{"formula": "YbHCl", "sg": "P4/nmm", "xc": "r2SCAN", "total magnetic moment per atom [μB per atom]": 0.00}
{"formula": "Cs2CuSbCl6", "sg": "Fm-3m", "xc": "r2SCAN+rVV10", "total magnetic moment per atom [μB per atom]": 0.00}